Computed values

1. Sr2Ni7P4 (Pmn21): r²SCAN states at the Fermi level 0.59 per eV per atom
2. Sr6Ir(CN2)2N3 (P21212): r²SCAN electron density of states mass 12 m_e, effective density of conduction states at 300 K 1.1e+21 per cm³, distance to the next conduction band of its spin 0.00 eV, hole mass 13 m_e, hole density of states mass 14 m_e, effective density of valence states at 300 K 1.4e+21 per cm³
3. Ti₅Ag (P-6m2): PET-MAD-S 1.6 (machine-learned potential) lowest optical phonon at the zone centre (negative if imaginary) 42.10 cm⁻¹
4. ordered In₀.₅Ga₀.₅N (I-42d), holes in the valence band: HSE06 + SOC Seebeck coefficient at 300 K (doping 1e+18 per cm³) 598 μV/K, Seebeck coefficient at 300 K (doping 1e+19 per cm³) 402 μV/K, Seebeck coefficient at 300 K (doping 1e+20 per cm³) 220 μV/K, Seebeck coefficient at 300 K (doping 1e+21 per cm³) 80 μV/K
5. LiO (P42/mnm), -0.8% uniaxial strain along [100]: AM05 energy relative to the unstrained cell -0.053 meV/atom, uniaxial stress, positive in tension 0.203 GPa
6. Rh₂Ta₅ (I4/mmm): r²SCAN+rVV10 density of states within about 0.2 eV of the Fermi level 0.906 states/eV per atom
7. InGaAlBP4 (I-4): GGA-PBEsol lowest optical phonon at the zone centre (negative if imaginary) 112.9 cm⁻¹
8. TaZrBiO₆ (P-31c): r²SCAN gap slope with pressure -26.8 meV/GPa, calculated gap slope with log volume 3.65 eV, hydrostatic bulk modulus 136 GPa